Computed values

Formula, Symmetry, Theory, Average net Bader charge per Fr atom [e], Average net Bader charge per Rh atom [e], Average net Bader charge per Se atom [e]
Fr2Rh3Se4, Fmmm, r²SCAN+rVV10, 0.79, 0.15, -0.51